Simulation summary

When tetragonal Cs₂GaTe₄Tl (I4̄2m) is calculated with DFT-r2SCAN, the unit cell volume is 637.4 Å³ and the number of formula units Z is 2.
We ran DFT-r2SCAN on monoclinic Ir₂PtRuW (P2₁/m) and found that its unit cell volume is 579.2 Å³ and its number of atoms in the cell is 40.